Simulation summary

iron pyrite (FeS2), holes / r2SCAN with spin–orbit coupling (remark: The undoped crystal's own electrons and holes change the coefficient by 10 μV/K or more up to 10¹⁸ per cm³ at 600 K and up to 10²⁰ at 900 K, and the second set's often at heavier doping and lower temperature too. Those values, of which some even have their sign reversed, hang on the gap, and on giving electrons and holes the same relaxation time. r2SCAN usually makes a gap too narrow; The holes are so heavy that they may hop rather than move in bands, which the calculation assumes) / thermopower at 300 K for a doping level of 1e+18 cm⁻³: 897 uV/K / thermopower at 300 K for a doping level of 1e+19 cm⁻³: 698 uV/K / thermopower at 300 K for a doping level of 1e+20 cm⁻³: 500 uV/K / thermopower at 300 K for a doping level of 1e+21 cm⁻³: 305 uV/K
Rb3Au7 [Cmmm], electrons as charge carriers / HSE06 with spin–orbit coupling / thermopower at 300 K for a doping level of 1e+18 cm⁻³: -2 uV/K / thermopower at 300 K for a doping level of 1e+19 cm⁻³: -2 uV/K / thermopower at 300 K for a doping level of 1e+20 cm⁻³: -1 uV/K / thermopower at 300 K for a doping level of 1e+21 cm⁻³: 0 uV/K
TiMo2Se4S2 [P3m1], electrons as charge carriers / HSE06 with spin–orbit coupling / thermopower at 300 K for a doping level of 1e+18 cm⁻³: -24 uV/K / thermopower at 300 K for a doping level of 1e+19 cm⁻³: -51 uV/K / thermopower at 300 K for a doping level of 1e+20 cm⁻³: -188 uV/K / thermopower at 300 K for a doping level of 1e+21 cm⁻³: -75 uV/K
α-stannous pyrophosphate, electrons as charge carriers / r2SCAN with spin–orbit coupling / thermopower at 300 K for a doping level of 1e+18 cm⁻³: -536 uV/K / thermopower at 300 K for a doping level of 1e+19 cm⁻³: -340 uV/K / thermopower at 300 K for a doping level of 1e+20 cm⁻³: -159 uV/K / thermopower at 300 K for a doping level of 1e+21 cm⁻³: -51 uV/K
AgInF4 [P21/c], holes / r2SCAN with spin–orbit coupling (remark: The undoped crystal's own electrons and holes change the coefficient by 10 μV/K or more up to 10¹⁸ per cm³ at 900 K, and the second set's often at heavier doping and lower temperature too. Those values hang on the gap, and on giving electrons and holes the same relaxation time. r2SCAN usually makes a gap too narrow. HSE06 gives these bands a gap of 2.61 eV; The holes are so heavy that they may hop rather than move in bands, which the calculation assumes) / thermopower at 300 K for a doping level of 1e+18 cm⁻³: 712 uV/K / thermopower at 300 K for a doping level of 1e+19 cm⁻³: 514 uV/K / thermopower at 300 K for a doping level of 1e+20 cm⁻³: 317 uV/K / thermopower at 300 K for a doping level of 1e+21 cm⁻³: 129 uV/K
lithium aluminum selenide (LiAlSe2) [Pna21], electrons as charge carriers / HSE06 with spin–orbit coupling / thermopower at 300 K for a doping level of 1e+18 cm⁻³: -326 uV/K / thermopower at 300 K for a doping level of 1e+19 cm⁻³: -149 uV/K / thermopower at 300 K for a doping level of 1e+20 cm⁻³: -113 uV/K / thermopower at 300 K for a doping level of 1e+21 cm⁻³: -50 uV/K
wurtzite GaAs [P63mc], holes / r2SCAN with spin–orbit coupling (remark: The undoped crystal's own electrons and holes change the coefficient by 10 μV/K or more up to 10¹⁸ per cm³ at 900 K, and the second set's often at heavier doping and lower temperature too. Those values hang on the gap, and on giving electrons and holes the same relaxation time. r2SCAN usually makes a gap too narrow. HSE06 gives these bands a gap of 1.23 eV) / thermopower at 300 K for a doping level of 1e+18 cm⁻³: 365 uV/K / thermopower at 300 K for a doping level of 1e+19 cm⁻³: 197 uV/K / thermopower at 300 K for a doping level of 1e+20 cm⁻³: 93 uV/K / thermopower at 300 K for a doping level of 1e+21 cm⁻³: 33 uV/K
CaPdTe [P63/mmc], electrons as charge carriers / HSE06 with spin–orbit coupling / thermopower at 300 K for a doping level of 1e+18 cm⁻³: -194 uV/K / thermopower at 300 K for a doping level of 1e+19 cm⁻³: -71 uV/K / thermopower at 300 K for a doping level of 1e+20 cm⁻³: -62 uV/K / thermopower at 300 K for a doping level of 1e+21 cm⁻³: -83 uV/K
ZnSnO2 [C2/m], holes / HSE06 with spin–orbit coupling / thermopower at 300 K for a doping level of 1e+18 cm⁻³: 704 uV/K / thermopower at 300 K for a doping level of 1e+19 cm⁻³: 505 uV/K / thermopower at 300 K for a doping level of 1e+20 cm⁻³: 307 uV/K / thermopower at 300 K for a doping level of 1e+21 cm⁻³: 107 uV/K
Sr4Nb2O9 [P63/m], electrons as charge carriers / HSE06 with spin–orbit coupling / thermopower at 300 K for a doping level of 1e+18 cm⁻³: -582 uV/K / thermopower at 300 K for a doping level of 1e+19 cm⁻³: -385 uV/K / thermopower at 300 K for a doping level of 1e+20 cm⁻³: -203 uV/K / thermopower at 300 K for a doping level of 1e+21 cm⁻³: -92 uV/K
BaZnGe [P63/mmc], electrons as charge carriers / HSE06 with spin–orbit coupling / thermopower at 300 K for a doping level of 1e+18 cm⁻³: -2 uV/K / thermopower at 300 K for a doping level of 1e+19 cm⁻³: -2 uV/K / thermopower at 300 K for a doping level of 1e+21 cm⁻³: -11 uV/K
CdSnGeAsP [P1], electrons as charge carriers / r2SCAN with spin–orbit coupling (remark: The undoped crystal's own electrons and holes change the coefficient by 10 μV/K or more up to 10²⁰ per cm³ at 300 K, up to 10²⁰ at 600 K and up to 10²⁰ at 900 K, and the second set's often at heavier doping and lower temperature too. Those values hang on the overlap, and on giving electrons and holes the same relaxation time. r2SCAN can close a real gap. HSE06 gives these bands a gap of 0.04 eV) / thermopower at 300 K for a doping level of 1e+18 cm⁻³: -24 uV/K / thermopower at 300 K for a doping level of 1e+19 cm⁻³: -30 uV/K / thermopower at 300 K for a doping level of 1e+20 cm⁻³: -65 uV/K / thermopower at 300 K for a doping level of 1e+21 cm⁻³: -28 uV/K
CaGa2 [P63/mmc], electrons as charge carriers / HSE06 with spin–orbit coupling / thermopower at 300 K for a doping level of 1e+18 cm⁻³: -10 uV/K / thermopower at 300 K for a doping level of 1e+19 cm⁻³: -10 uV/K / thermopower at 300 K for a doping level of 1e+20 cm⁻³: -11 uV/K / thermopower at 300 K for a doping level of 1e+21 cm⁻³: -19 uV/K
NASICON-type PbTi4(PO4)6, holes / r2SCAN with spin–orbit coupling (remark: The holes are so heavy that they may hop rather than move in bands, which the calculation assumes) / thermopower at 300 K for a doping level of 1e+18 cm⁻³: 767 uV/K / thermopower at 300 K for a doping level of 1e+19 cm⁻³: 569 uV/K / thermopower at 300 K for a doping level of 1e+20 cm⁻³: 370 uV/K / thermopower at 300 K for a doping level of 1e+21 cm⁻³: 172 uV/K
Li2B2Se5 [C2/c], electrons as charge carriers / HSE06 with spin–orbit coupling / thermopower at 300 K for a doping level of 1e+18 cm⁻³: -478 uV/K / thermopower at 300 K for a doping level of 1e+19 cm⁻³: -282 uV/K / thermopower at 300 K for a doping level of 1e+20 cm⁻³: -108 uV/K
double perovskite NaLaMgWO6 [C2/m], electrons as charge carriers / HSE06 with spin–orbit coupling / thermopower at 300 K for a doping level of 1e+18 cm⁻³: -595 uV/K / thermopower at 300 K for a doping level of 1e+19 cm⁻³: -397 uV/K / thermopower at 300 K for a doping level of 1e+20 cm⁻³: -202 uV/K / thermopower at 300 K for a doping level of 1e+21 cm⁻³: -46 uV/K
calcium cyanamide (CaCN2) [R-3m], holes / r2SCAN with spin–orbit coupling / thermopower at 300 K for a doping level of 1e+18 cm⁻³: 578 uV/K / thermopower at 300 K for a doping level of 1e+19 cm⁻³: 381 uV/K / thermopower at 300 K for a doping level of 1e+20 cm⁻³: 194 uV/K / thermopower at 300 K for a doping level of 1e+21 cm⁻³: 61 uV/K
Sb2Te2Se [R3m], electrons / HSE06 with spin–orbit coupling / thermopower at 300 K for a doping level of 1e+18 cm⁻³: -284 uV/K / thermopower at 300 K for a doping level of 1e+19 cm⁻³: -129 uV/K / thermopower at 300 K for a doping level of 1e+20 cm⁻³: -68 uV/K
strontium gallate (SrGa2O4) [P21/c], holes / r2SCAN with spin–orbit coupling (remark: The holes are so heavy that they may hop rather than move in bands, which the calculation assumes) / thermopower at 300 K for a doping level of 1e+18 cm⁻³: 751 uV/K / thermopower at 300 K for a doping level of 1e+19 cm⁻³: 553 uV/K / thermopower at 300 K for a doping level of 1e+20 cm⁻³: 356 uV/K / thermopower at 300 K for a doping level of 1e+21 cm⁻³: 171 uV/K
Ta2Pt3S8 [Pbam], electrons as charge carriers / r2SCAN with spin–orbit coupling (remark: The undoped crystal's own electrons and holes change the coefficient by 10 μV/K or more up to 10¹⁹ per cm³ at 900 K, and the second set's often at heavier doping and lower temperature too. Those values hang on the gap, and on giving electrons and holes the same relaxation time. r2SCAN usually makes a gap too narrow) / thermopower at 300 K for a doping level of 1e+18 cm⁻³: -521 uV/K / thermopower at 300 K for a doping level of 1e+19 cm⁻³: -326 uV/K / thermopower at 300 K for a doping level of 1e+20 cm⁻³: -156 uV/K / thermopower at 300 K for a doping level of 1e+21 cm⁻³: -30 uV/K
Ba3YRhO6 [R-3c], electrons as charge carriers / r2SCAN with spin–orbit coupling / thermopower at 300 K for a doping level of 1e+18 cm⁻³: -719 uV/K / thermopower at 300 K for a doping level of 1e+19 cm⁻³: -521 uV/K / thermopower at 300 K for a doping level of 1e+20 cm⁻³: -323 uV/K / thermopower at 300 K for a doping level of 1e+21 cm⁻³: -130 uV/K
La4N2Se2S [C2/m], holes / HSE06 with spin–orbit coupling / thermopower at 300 K for a doping level of 1e+18 cm⁻³: 465 uV/K / thermopower at 300 K for a doping level of 1e+19 cm⁻³: 271 uV/K / thermopower at 300 K for a doping level of 1e+20 cm⁻³: 108 uV/K / thermopower at 300 K for a doping level of 1e+21 cm⁻³: 37 uV/K
cubic dysprosium oxide, holes / DFT-HSE06 / thermopower at 300 K for a doping level of 1e+18 cm⁻³: 763 uV/K / thermopower at 300 K for a doping level of 1e+19 cm⁻³: 565 uV/K / thermopower at 300 K for a doping level of 1e+20 cm⁻³: 366 uV/K / thermopower at 300 K for a doping level of 1e+21 cm⁻³: 165 uV/K
SrAg2SnSe4 [I222], holes / HSE06 with spin–orbit coupling / thermopower at 300 K for a doping level of 1e+18 cm⁻³: 365 uV/K / thermopower at 300 K for a doping level of 1e+19 cm⁻³: 179 uV/K / thermopower at 300 K for a doping level of 1e+20 cm⁻³: 53 uV/K
CaSn4Te5 [I4/mmm], electrons as charge carriers / r2SCAN with spin–orbit coupling (remark: The undoped crystal's own electrons and holes change the coefficient by 10 μV/K or more up to 10¹⁹ per cm³ at 600 K and up to 10²⁰ at 900 K, and the second set's often at heavier doping and lower temperature too. Those values, of which some even have their sign reversed, hang on the gap, and on giving electrons and holes the same relaxation time. r2SCAN usually makes a gap too narrow. HSE06 gives these bands a gap of 0.32 eV) / thermopower at 300 K for a doping level of 1e+18 cm⁻³: -317 uV/K / thermopower at 300 K for a doping level of 1e+19 cm⁻³: -161 uV/K / thermopower at 300 K for a doping level of 1e+20 cm⁻³: -78 uV/K / thermopower at 300 K for a doping level of 1e+21 cm⁻³: -48 uV/K
magnesium sulfide (MgS) [R3m], electrons as charge carriers / r2SCAN with spin–orbit coupling / thermopower at 300 K for a doping level of 1e+18 cm⁻³: -331 uV/K / thermopower at 300 K for a doping level of 1e+19 cm⁻³: -149 uV/K / thermopower at 300 K for a doping level of 1e+20 cm⁻³: -42 uV/K
ordered CdTe0.25Se0.75 [P-43m], electrons as charge carriers / r2SCAN with spin–orbit coupling / thermopower at 300 K for a doping level of 1e+18 cm⁻³: -197 uV/K / thermopower at 300 K for a doping level of 1e+19 cm⁻³: -65 uV/K
Ba2ZnMoO6 [Fm-3m], electrons / HSE06 with spin–orbit coupling / thermopower at 300 K for a doping level of 1e+18 cm⁻³: -644 uV/K / thermopower at 300 K for a doping level of 1e+19 cm⁻³: -446 uV/K / thermopower at 300 K for a doping level of 1e+20 cm⁻³: -253 uV/K / thermopower at 300 K for a doping level of 1e+21 cm⁻³: -93 uV/K
Ca5Ga2As6 [Pbam], electrons as charge carriers / HSE06 with spin–orbit coupling / thermopower at 300 K for a doping level of 1e+18 cm⁻³: -430 uV/K / thermopower at 300 K for a doping level of 1e+19 cm⁻³: -242 uV/K / thermopower at 300 K for a doping level of 1e+20 cm⁻³: -96 uV/K / thermopower at 300 K for a doping level of 1e+21 cm⁻³: -13 uV/K
Zn3O(SO4)2 [P21/m], holes / HSE06 with spin–orbit coupling / thermopower at 300 K for a doping level of 1e+18 cm⁻³: 620 uV/K / thermopower at 300 K for a doping level of 1e+19 cm⁻³: 422 uV/K / thermopower at 300 K for a doping level of 1e+20 cm⁻³: 231 uV/K / thermopower at 300 K for a doping level of 1e+21 cm⁻³: 72 uV/K
AgRhS2 [R-3m], holes / r2SCAN with spin–orbit coupling (remark: The undoped crystal's own electrons and holes change the coefficient by 10 μV/K or more up to 10¹⁸ per cm³ at 600 K and up to 10¹⁹ at 900 K, and the second set's often at heavier doping and lower temperature too. Those values, of which some even have their sign reversed, hang on the gap, and on giving electrons and holes the same relaxation time. r2SCAN usually makes a gap too narrow. HSE06 gives these bands a gap of 1.64 eV) / thermopower at 300 K for a doping level of 1e+18 cm⁻³: 697 uV/K / thermopower at 300 K for a doping level of 1e+19 cm⁻³: 499 uV/K / thermopower at 300 K for a doping level of 1e+20 cm⁻³: 302 uV/K / thermopower at 300 K for a doping level of 1e+21 cm⁻³: 120 uV/K
Li2P2S6 [C2/m], holes / HSE06 with spin–orbit coupling / thermopower at 300 K for a doping level of 1e+18 cm⁻³: 559 uV/K / thermopower at 300 K for a doping level of 1e+19 cm⁻³: 364 uV/K / thermopower at 300 K for a doping level of 1e+20 cm⁻³: 194 uV/K / thermopower at 300 K for a doping level of 1e+21 cm⁻³: 86 uV/K